{"compound": "Mo2IrZn", "space_group": "P4/mmm, no. 123", "system": "on the lattice of Fe2IrZn", "method": "GGA-PBEsol", "frequency of the lowest Γ-point optical mode (negative values denote imaginary frequencies) [cm-1]": 132.7}
{"compound": "TaCrC", "space_group": "P3m1", "system": "-0.75% biaxial strain in the (11-20) plane", "method": "r2SCAN meta-GGA", "frequency of the lowest Γ-point optical mode (negative values denote imaginary frequencies) [cm-1]": 188.8}
{"compound": "Tl2HgSiSe4", "space_group": "I-42m, no. 121", "system": "+3% biaxial strain in the (100) plane", "method": "r2SCAN meta-GGA", "frequency of the lowest Γ-point optical mode (negative values denote imaginary frequencies) [cm-1]": 16.83}
{"compound": "Mg3Hf2TiIr3Al3", "space_group": "Imm2, no. 44", "system": "-0.75% biaxial strain in the (001) plane", "method": "GGA-PBEsol", "frequency of the lowest Γ-point optical mode (negative values denote imaginary frequencies) [cm-1]": 84.30}
{"compound": "GaAlPN", "space_group": "Pmm2, no. 25", "method": "DFT-LDA", "frequency of the lowest Γ-point optical mode (negative values denote imaginary frequencies) [cm-1]": 160.2}
{"compound": "Ba2AgAuSb2", "space_group": "Pc, no. 7", "system": "+1% uniaxial strain along [100]", "method": "SevenNet-0 (machine-learned potential)", "frequency of the lowest Γ-point optical mode (negative values denote imaginary frequencies) [cm-1]": 28.21}
{"compound": "LaYMo2N6", "space_group": "Pm, no. 6", "system": "+1.2% uniaxial strain along [001]", "method": "r2SCAN meta-GGA", "frequency of the lowest Γ-point optical mode (negative values denote imaginary frequencies) [cm-1]": 56.11, "average ε∞": 7.248, "n∞ (orientational average)": 2.692}
{"compound": "La2Ir2Zn", "space_group": "Immm", "method": "PET-OMat-S (machine-learned potential)", "frequency of the lowest Γ-point optical mode (negative values denote imaginary frequencies) [cm-1]": 71.69}
{"compound": "NbGaF6", "space_group": "P312, no. 149", "system": "+1.6% biaxial strain in the (0001) plane", "method": "r2SCAN meta-GGA", "remark": "doubtful: it relaxed to a cell whose proportions differ from the given one's by over 8%", "frequency of the lowest Γ-point optical mode (negative values denote imaginary frequencies) [cm-1]": -51.90, "average ε∞": 2.502, "n∞ (orientational average)": 1.582, "optical birefringence (extraordinary minus ordinary)": 0.063}
{"compound": "Ba2CaNbO6", "space_group": "C2/m, no. 12", "method": "GGA-PBEsol", "frequency of the lowest Γ-point optical mode (negative values denote imaginary frequencies) [cm-1]": 45.44}
{"compound": "Ca4H6BrCl", "space_group": "C2/m", "system": "-0.75% biaxial strain in the (010) plane", "method": "r²SCAN+D3(BJ)", "frequency of the lowest Γ-point optical mode (negative values denote imaginary frequencies) [cm-1]": 103.7, "average ε∞": 4.355, "n∞ (orientational average)": 2.087}
{"compound": "SnZnSe2", "space_group": "P63mc, no. 186", "method": "rVV10", "frequency of the lowest Γ-point optical mode (negative values denote imaginary frequencies) [cm-1]": 14.63}